DFT results

formula	symmetry	system	theory	remark	energy of the lowest plasmon for the best-conducting or the mean polarisation [eV]
Sc5SbTe4	I4/m, #87	-	r²SCAN, for the best-conducting or the mean polarisation	above a zero of ε1 at 1.59 eV that is too damped to count	16.61
Ba2TmCu3O7	Pmmm	wavelength: 555, thickness: 200	PBEsol, for the best-conducting or the mean polarisation	above a zero of ε1 at 2.19 eV that is too damped to count	18.45
Zr2S	Pnnm, #58	-	r²SCAN, for the best-conducting or the mean polarisation	above a zero of ε1 at 4.15 eV that is too damped to count	19.52
Bi2Y3Te	Immm, #71	-	r²SCAN+rVV10, for the best-conducting or the mean polarisation	-	1.02
NaCl-type ScSe	-	-	r²SCAN, for the best-conducting or the mean polarisation	-	2.50
AlCo5Sc12	Immm, #71	-	r²SCAN, for the best-conducting or the mean polarisation	above a zero of ε1 at 0.50 eV that is too damped to count	13.15